First-principles data

With r²SCAN+rVV10, we obtain for BiAgBa2 [Fm-3m] a bulk modulus divided by modulus of rigidity of 1.73, a longitudinal sound velocity of 2.86 km s⁻¹, a transverse speed of sound of 1.63 km s⁻¹, an average sound velocity of 1.82 km s⁻¹, a TD of 163 K and a κ_min of 0.31 W/m·K.
Calculations on Sn2La5C2 [Pbam] with r2SCAN (remark: metallic, and in good metals electrons carry most of the heat) yield a bulk modulus divided by modulus of rigidity of 2.11, a longitudinal sound velocity of 3.72 km s⁻¹, a transverse speed of sound of 2.00 km s⁻¹, an average sound velocity of 2.24 km s⁻¹, a TD of 218 K and a κ_min of 0.46 W/m·K.